First-principles data

Task: estimate the vdW-DF3-opt1 result for As_Ge in trigonal Ge3 Sc10 Te3 in P31m (on 1 of 9 sublattice sites) (remark: doubtful: it includes the strain energy of another functional's geometry).
Answer: substitutional energy -0.62 eV

Q: What does PBEsol give for Ta_Hf in trigonal hafnium digermanide (HfGe2) in P3_212 (on 1 of 9 sublattice sites)?
A: The substitutional energy is 0.53 eV.